Q: What does r²SCAN give for Ca3Hf2ZrAs6 (space group #12)?
A: The states at Fermi level with spin-orbit coupling is 0.12 per eV per atom.

Q: What does SOGGA give for PbSnHgSe3 (space group P21/m)?
A: The energy of formation is -0.3 eV per atom.

Q: What does r²SCAN give for Pd2Pt3Ag (space group P4/mmm)?
A: The resistivity times mean free path along worst axis is 12.6 ×10⁻¹⁶ Ω m² and the spin polarisation of current is 11 %.

Task: estimate the r²SCAN result for cubic double perovskite NaBa2OsO6.
Answer: sizes of spin moments (with spin-orbit coupling, Os) 0.41 μB and net spin moment (with spin-orbit coupling) 0.93 μB per formula unit

Q: What does r²SCAN give for the (100) surface of La3AgZn2 (space group P4/mmm) (ending in 3 La over AgZn2 and, on the other side, ending in AgZn2 over 3 La)?
A: The mean surface energy is 1.09 J/m² and the mean tensile surface stress averaged over directions is 0.5 N/m.

Q: What does HSE give for Ta2Sn (space group #194)?
A: The energy of formation is 0.1 eV per atom.

Q: What does r²SCAN+U give for BiMnCrO6 (space group #102)?
A: The calculated least direct gap is 0.15 eV and the calculated band gap with spin-orbit coupling is 0.18 eV.

Task: estimate the BEEF-vdW result for Nb at the W position (Nb_{W}) in HfWC (space group #157) (16.7% Nb substitution).
Answer: density of states within about 0.4 eV of the Fermi level 0.520 states/eV per atom

Task: estimate the HSE06 + SOC result for electrons in AuAlTe2 (space group #72).
Answer: highest power factor over relaxation time (with a coefficient of at least 100 microvolt per K, 900 K) 10 ×10¹⁰ W/(m K² s)

Q: What does r²SCAN+rVV10 give for amorphous Si26B16O22N36 (remark: a learned potential made the glass)?
A: The harmonic heat capacity (100 K) is 0.208 J/(g K), the harmonic heat capacity (150 K) is 0.365 J/(g K), the harmonic heat capacity (200 K) is 0.510 J/(g K), the harmonic heat capacity (250 K) is 0.639 J/(g K), the harmonic heat capacity (300 K) is 0.751 J/(g K) and the harmonic heat capacity (400 K) is 0.927 J/(g K).

Q: What does r²SCAN+rVV10 with HSE06 band edges give for an orthorhombic LaOS(201)/tetragonal Ga2AsP(100) [zincblende (110)] heterostructure?
A: The valence offset (film less substrate) is -0.528 eV and the conduction offset (film less substrate) is 0.226 eV.

Task: estimate the r²SCAN result for MgZr2Mo (space group #123).
Answer: bulk modulus 86 GPa

Task: estimate the r²SCAN+rVV10 result for Ni5SbTe2 (space group #139) (8 GPa).
Answer: lowest optical phonon at the zone centre (negative if imaginary) 82.06 cm⁻¹

Task: estimate the r²SCAN result for ZrIn2 (space group #62).
Answer: interband ε2 (0.5 eV) 37, interband ε2 (0.75 eV) 27, interband ε2 (1 eV) 27, interband ε2 (1.25 eV) 24, interband ε2 (1.5 eV) 22 and interband ε2 (2 eV) 20

Q: What does r²SCAN give for Zr2Ir4GaSi3 (space group #115)?
A: The electrons per atom (filled shells, Zr 4d) is 2.9, the band centre from the Fermi level (filled shells, Zr 4d) is -2.53 eV, the electrons per atom (filled shells, Ir 5d) is 8.1, the band centre from the Fermi level (filled shells, Ir 5d) is -3.62 eV, the electrons per atom (filled shells, Ga 4s) is 1.1 and the band centre from the Fermi level (filled shells, Ga 4s) is -7.80 eV.

Q: What does r²SCAN give for HfCoIrIn (space group F-43m)?
A: The elastic constant (C11) is 253 GPa, the elastic constant (C12) is 147 GPa and the elastic constant (C44) is 105 GPa.

Q: What does r²SCAN + SOC give for Ba2ZnAs2 (space group #72) (remark: The undoped crystal's own electrons and holes change the coefficient by 10 μV/K or more up to 10¹⁹ per cm³ at 900 K, and the second set's often at heavier doping and lower temperature too. Those values hang on the gap, and on giving electrons and holes the same relaxation time. r2SCAN usually makes a gap too narrow. HSE06 gives these bands a gap of 1.11 eV)?
A: The undoped Seebeck coefficient (600 K) is -11 μV/K and the undoped Seebeck coefficient (900 K) is -2 μV/K.

Q: What does r²SCAN+D3 give for amorphous Sb11Ga10S79 (remark: a learned potential made the glass)?
A: The formation energy is -0.150 eV/atom.

Q: What does DFT-LDA give for a sheet of TaSn3S2Se6 (space group P2/m) (2 layers) (remark: doubtful)?
A: The work function is 5.6 eV.

Q: What does r²SCAN+rVV10 give for SrLa4Te5 (space group C2/m)?
A: The states at Fermi level with spin-orbit coupling is 0.55 per eV per atom.

Q: What does r²SCAN give for Bi3NbO7 (space group #2)?
A: The electrons per atom (filled shells, Bi 6s) is 1.7, the band centre from the valence band top (filled shells, Bi 6s) is -8.22 eV, the electrons per atom (filled shells, Bi 6p) is 1.3, the band centre from the valence band top (filled shells, Bi 6p) is -3.79 eV, the electrons per atom (filled shells, Nb 4d) is 2.5 and the band centre from the valence band top (filled shells, Nb 4d) is -3.98 eV.

Task: estimate the GGA-PBEsol result for HgAl2PbCl4 (space group #12) (at the lattice parameters of HgIn2PbCl4).
Answer: density of states within about 0.2 eV of the Fermi level 0.175 states/eV per atom

Task: estimate the r²SCAN result for Ac2H2SeS (space group #164).
Answer: mean Bader charge (Ac) 2.03 e, mean Bader charge (H) -0.67 e, mean Bader charge (Se) -1.33 e and mean Bader charge (S) -1.39 e

Task: estimate the r²SCAN+rVV10 result for C6H3O2NCl2 (space group P-1).
Answer: electrons per atom (filled shells, C 2p) 2.6, band centre from the valence band top (filled shells, C 2p) -4.75 eV, electrons per atom (filled shells, H 1s) 0.7, band centre from the valence band top (filled shells, H 1s) -5.60 eV, electrons per atom (filled shells, O 2p) 4.3 and band centre from the valence band top (filled shells, O 2p) -3.56 eV

Task: estimate the r²SCAN+rVV10 result for CaAg2F6 (space group #2).
Answer: elastic constant (C45) 7.0 GPa, elastic constant (C46) -5.3 GPa and elastic constant (C56) -2.7 GPa

Q: What does HSE give for CoNi2Au3Sn6 (space group #12) (remark: doubtful: it includes the strain energy of another functional's geometry)?
A: The energy of formation is -0.1 eV per atom.

Q: What does r²SCAN give for Ba2AuSn (space group P21/m)?
A: The mean interband ε2 from 800 to 2500 nm is 16.

Q: What does r²SCAN+U give for Li-aegirine (LiFeSi2O6) (space group #15)?
A: The bulk over shear modulus is 1.82, the longitudinal sound speed is 7.82 km/s, the transverse sound speed is 4.40 km/s, the mean sound speed is 4.90 km/s, the Debye temperature is 666 K and the minimum lattice thermal conductivity is 1.9 W/(m K).

Q: What does r²SCAN give for LiTl2PdF6 (space group I4/mmm)?
A: The electron density of states mass is 2.0 m_e, the effective density of conduction states at 300 K is 7.1e+19 per cm³, the distance to the next conduction band of its spin is 0.54 eV, the hole mass is 20 m_e, the hole density of states mass is 17 m_e and the effective density of valence states at 300 K is 1.8e+21 per cm³.

Q: What does r²SCAN give for Ti3Au2Ga (space group #123)?
A: The unscreened plasma energy of free electrons is 4.75 eV, the least unscreened plasma energy over polarisations is 3.14 eV, the lowest plasmon is 12.91 eV, the sunlight absorbed by an opaque piece is 43 %, the daylight through a 10 nm film is 26 % and the width of hyperbolic range is 0.00 eV.

Task: estimate the GAM result for Rb3HCl2 (space group #164).
Answer: lowest optical phonon at the zone centre (negative if imaginary) 48.20 cm⁻¹, mean electronic relative permittivity 2.395, long-wavelength refractive index (mean over directions) 1.548 and birefringence (extraordinary less ordinary index) -0.001

Q: What does r²SCAN give for Sr3V2S8 (space group #166)?
A: The shear modulus is 12.1 GPa, the Young's modulus is 33.4 GPa, the Poisson ratio is 0.38, the density is 3.25 g/cm³, the hydrostatic bulk modulus is 43.4 GPa and the universal anisotropy index is 1.6.